Ga$_2$AlN$_3$ (gallium aluminum nitride) (space group Imm2) was studied in DFT-HSE06, where its magnetic moment per formula unit equals 0.00 μB.
Within r²SCAN+U+rVV10, Cs$_3$Cr$_2$I$_9$ (cesium chromium iodide) (space group R$\bar{3}$c) is found to have a magnetic moment per formula unit of 0.00 μB.
Within DFT-r2SCAN, Ge2 Ir1 O6 (space group Pbcn) is found to have a magnetic moment per formula unit of 0.00 μB.
Within r²SCAN+rVV10, Hg1 O3 Te1 (space group Aem2) is found to have a magnetic moment per formula unit of 0.00 μB.
Within r²SCAN+U, Cr2Si5O12 (space group C222) is found to have a magnetic moment per formula unit of 0.00 μB.
Within DFT-r2SCAN, BaSrCuO$_3$ (barium strontium copper oxide) (space group Imm2) is found to have a magnetic moment per formula unit of 0.00 μB.
AgMgGaSe$_3$ (silver magnesium gallium selenide) (space group Cm) was studied in DFT-HSE06, where its magnetic moment per formula unit equals 0.00 μB.
Pt5 Sb1 Si1 (space group P4/mmm) was studied in DFT-r2SCAN, where its magnetic moment per formula unit equals 0.00 μB.
Within rVV10, tetragonal Mn2Sb (space group P4/nmm) is found to have a magnetic moment per formula unit of 1.65 μB.
Within DFT-PBEsol, Ba$_3$SrSi$_2$ (barium strontium silicide) (space group P2$_1$/m) is found to have a magnetic moment per formula unit of 0.00 μB.
C1 Se1 Y2 (space group R$\bar{3}$m) was studied in DFT-r2SCAN, where its magnetic moment per formula unit equals 0.00 μB.
Within DFT-r2SCAN, F6 O1 Si2 (space group R$\bar{3}$) is found to have a magnetic moment per formula unit of 0.00 μB.
olivine LiFeAsO$_4$ (space group Pnma) was studied in PBE+U, where its magnetic moment per formula unit equals 0.00 μB.
Within DFT-r2SCAN, As1 In4 P3 (space group I$\bar{4}$2m) is found to have a magnetic moment per formula unit of 0.00 μB.
Within DFT-r2SCAN, Hf$_2$NbRh intermetallic (space group P4/mmm) is found to have a magnetic moment per formula unit of 0.00 μB.
Within DFT-PBE, B1 N1 U2 (space group R$\bar{3}$m) is found to have a magnetic moment per formula unit of 0.00 μB.